DFT results

Zn<sub>2</sub>SnGeAs<sub>4</sub> (I-4) was studied in DFT (r2SCAN), where its electron polaron coupling constant α equals 0.035, its polaron binding energy for electrons equals 1.1 meV, its polaron mass for electrons equals 0.034 m_0, its Fröhlich electron-phonon coupling parameter for holes equals 0.112 and its polaronic binding energy of a hole equals 3.4 meV.
Within r2SCAN+U, Ni<sub>3</sub>SiO<sub>5</sub> (P2<sub>1</sub>/m) is found to have a mass density of 5.40 g/cm³ and an E<sub>hull</sub> (compound itself excluded from the hull) of 11 meV per atom.
Within TM, a neutral vacancy on the Ag sublattice (V<sub>Ag</sub>) (site 2 of 3) in Pd<sub>3</sub>Ag<sub>2</sub>Al (C2/m) (36-atom host supercell) is found to have a density of states within about 0.4 eV of the Fermi energy of 0.277 states/eV per atom.
KRbLaYTe<sub>2</sub>S<sub>2</sub> (P2/m) was studied in DFT (r2SCAN), where its hole effective mass (harmonic mean over directions) equals 0.450 m_0 and its highest phonon frequency at q = 0 for the cell used in the calculation equals 222.4 cm⁻¹.
Ag8Ge (I4/mmm) was studied in DFT (r2SCAN), where its closest Ag–Ag contact distance equals 2.90 angstrom and its shortest Ag–Ge bond length equals 2.90 angstrom.
The (010) surface plane of imiterite (Ag<sub>2</sub>HgS<sub>2</sub>) (P2<sub>1</sub>/c) (slab thickness = 3.9 Å) was studied in DFT (r2SCAN), where its surface ionization potential equals 5.56 eV.
Pd<sub>2</sub>Au<sub>13</sub> (P-1) was studied in DFT (r2SCAN), where its total DOS at the Fermi energy calculated with SOC equals 0.30 per eV per atom.
Within r2SCAN+rVV10, the (0001) surface of Hf2Te3 (R-3) is found to have an E<sub>vac</sub> − E<sub>F</sub> of 3.51 eV.